DFT results

[HSE06+D3] ScCdAsSe [P3m1]: net moment = 0.00 μB/formula unit
[PBEsol] CuAu(CN)₂ [P6/mmm, no. 191]: net moment = 0.00 μB/formula unit